Calculated properties

NaP3 (space group R-3m); WC; energy of formation 0.30 eV/atom
MnBe3 (space group P4/mmm); PBEsol+DMFT at 600 K with a fixed double counting; magnetic ions' share of the states at the poorer edge of the gap by DMFT, taken as 0 if there is no gap or a wide band sets it 0.0 %
RhCu6Au (space group Cmmm); r²SCAN; volume 12.6 Å³/atom
barium sulphide, (110)-oriented slab, about 11 Å thick, with Pb for the outermost Ba; HSE06@PBE; ionization energy 5.72 eV